First-principles data

hexagonal C6N6O3 (space group P6_3/m, no. 176); MACE-MPA-0+D3(BJ) (machine-learned potential); unit-cell volume (Z = 2) 423.6 Å³
tetragonal Ba2ZrNbO6 (space group P4/mmm, no. 123); DFT (PBE); unit-cell volume 146.3 Å³; number of atoms in the cell 10
orthorhombic TaW5Ti (space group Fmm2, no. 42); EAM (force field); unit-cell volume 457.9 Å³; number of atoms in the cell 28
Heusler Ni2HfAl; DFT (r2SCAN); unit-cell volume (Z = 4) 220.8 Å³
ZrAl3-type Pd3In; hybrid DFT (HSE06); unit-cell volume 256.2 Å³; number of atoms in the cell 16; volume per atom 16.01 Å³
tetragonal Ru2VO6 (space group P-42_1m, no. 113); r2SCAN+U; unit-cell volume 185.6 Å³; number of atoms in the cell 18
orthorhombic Pt3Cd3Pb2 (space group Pmm2, no. 25); DFT (PBEsol); unit-cell volume 162.1 Å³; number of atoms in the cell 8; volume per atom 20.26 Å³
MgTi2O4 (space group Fd-3m); DFT (r2SCAN); unit-cell volume (56 atoms) 606.0 Å³
hexagonal EuPd3Si2 (space group P6/mmm, no. 191); DFT (PBE); unit-cell volume (6 atoms) 106.6 Å³; volume per atom 17.76 Å³
cubic MgW2 (space group Fd-3m, no. 227); DFT-LDA; unit-cell volume (24 atoms) 415.8 Å³
tetragonal Os2PO5 (space group I4_1/amd, no. 141); SCAN+rVV10; unit-cell volume 372.5 Å³; number of atoms in the cell 32; volume per atom 11.64 Å³
orthorhombic Au2Si (space group Cmcm, no. 63); PET-MAD-S 1.6 (machine-learned potential); unit-cell volume 231.5 Å³; number of formula units Z 4
pyrite platinum pernitride; r2SCAN+rVV10; unit-cell volume 111.1 Å³; number of formula units Z 4
Ta2FeB2 (space group P4/mbm); DFT (r2SCAN); unit-cell volume 112.6 Å³; number of atoms in the cell 10
YFeZn5 (space group P4/mmm); DFT (r2SCAN) (remark: not the ground state); unit-cell volume 123.5 Å³; number of atoms in the cell 7
rhombohedral AgNbS3 (space group R3c, no. 161); DFT (r2SCAN); unit-cell volume (hexagonal axes) 619.8 Å³; number of atoms in the cell 30